DFT results

Within r2SCAN+U, Bi₂CoPdO₆ in #14 is found to have an electrons per atom (filled shells, Bi 6s) of 1.8, a band centre from the valence band top (filled shells, Bi 6s) of -8.67 eV, an electrons per atom (filled shells, Bi 6p) of 1.3, a band centre from the valence band top (filled shells, Bi 6p) of -4.16 eV, an electrons per atom (filled shells, Co 3d) of 7.1 and a band centre from the valence band top (filled shells, Co 3d) of -3.20 eV. UAuSi in P-6m2 was studied in DFT (r2SCAN), where its electrons per atom (filled shells, U 6d) equals 2.6, its band centre from the Fermi level (filled shells, U 6d) equals -2.96 eV, its electrons per atom (filled shells, U 5f) equals 3.0, its band centre from the Fermi level (filled shells, U 5f) equals -0.65 eV, its electrons per atom (filled shells, Au 5d) equals 9.4 and its band centre from the Fermi level (filled shells, Au 5d) equals -5.77 eV. Within DFT (r2SCAN), Zr₈C₃As₂N₃ in #164 is found to have an electrons per atom (filled shells, As 4p) of 3.7, a band centre from the Fermi level (filled shells, As 4p) of -3.20 eV, an electrons per atom (filled shells, N 2p) of 4.1 and a band centre from the Fermi level (filled shells, N 2p) of -5.07 eV. Within r2SCAN+rVV10, C₁₆H₁₈N₂O in #2 is found to have an electrons per atom (filled shells, N 2p) of 3.8 and a band centre from the valence band top (filled shells, N 2p) of -4.63 eV. Within DFT (r2SCAN), Mg₅Nb₃N₈ in #166 is found to have an electrons per atom (filled shells, Nb 4d) of 3.0, a band centre from the Fermi level (filled shells, Nb 4d) of -5.04 eV, an electrons per atom (filled shells, N 2p) of 4.5 and a band centre from the Fermi level (filled shells, N 2p) of -4.11 eV. Within DFT (r2SCAN), lithium orthotellurate in #148 is found to have an electrons per atom (filled shells, Te 5s) of 0.7, a band centre from the valence band top (filled shells, Te 5s) of -8.61 eV, an electrons per atom (filled shells, Te 5p) of 1.3, a band centre from the valence band top (filled shells, Te 5p) of -4.76 eV, an electrons per atom (filled shells, O 2p) of 5.2 and a band centre from the valence band top (filled shells, O 2p) of -1.78 eV. Within DFT (r2SCAN), SrHAsO4 in P2/c is found to have an electrons per atom (filled shells, H 1s) of 0.4, a band centre from the valence band top (filled shells, H 1s) of -6.55 eV, an electrons per atom (filled shells, As 4s) of 0.5, a band centre from the valence band top (filled shells, As 4s) of -8.28 eV, an electrons per atom (filled shells, As 4p) of 1.2 and a band centre from the valence band top (filled shells, As 4p) of -4.45 eV. ZnNiGeO₄ in #63 was studied in r2SCAN+U, where its electrons per atom (filled shells, Zn 3d) equals 9.9, its band centre from the valence band top (filled shells, Zn 3d) equals -4.80 eV, its electrons per atom (filled shells, Ni 3d) equals 8.2, its band centre from the valence band top (filled shells, Ni 3d) equals -2.42 eV, its electrons per atom (filled shells, Ge 4s) equals 0.5 and its band centre from the valence band top (filled shells, Ge 4s) equals -7.60 eV. LaRhTe in #194 was studied in DFT (r2SCAN), where its electrons per atom (filled shells, La 5d) equals 2.1, its band centre from the Fermi level (filled shells, La 5d) equals -3.02 eV, its electrons per atom (filled shells, La 4f) equals 0.2, its band centre from the Fermi level (filled shells, La 4f) equals -1.86 eV, its electrons per atom (filled shells, Rh 4d) equals 8.5 and its band centre from the Fermi level (filled shells, Rh 4d) equals -2.23 eV. Within DFT (r2SCAN), Ba₃Ti₂O₇ in #139 is found to have an electrons per atom (filled shells, Ba 5p) of 5.9, a band centre from the valence band top (filled shells, Ba 5p) of -10.36 eV, an electrons per atom (filled shells, Ti 3d) of 2.0, a band centre from the valence band top (filled shells, Ti 3d) of -2.76 eV, an electrons per atom (filled shells, O 2p) of 5.1 and a band centre from the valence band top (filled shells, O 2p) of -1.77 eV. NbVIr₂Ge₂ in #6 was studied in DFT (r2SCAN), where its electrons per atom (filled shells, Ge 4s) equals 1.4, its band centre from the valence band top (filled shells, Ge 4s) equals -9.04 eV, its electrons per atom (filled shells, Ge 4p) equals 3.0 and its band centre from the valence band top (filled shells, Ge 4p) equals -3.30 eV. Within DFT (r2SCAN), beta-diniobium carbide is found to have an electrons per atom (filled shells, Nb 4d) of 4.0, a band centre from the Fermi level (filled shells, Nb 4d) of -2.48 eV, an electrons per atom (filled shells, C 2p) of 3.2 and a band centre from the Fermi level (filled shells, C 2p) of -4.01 eV.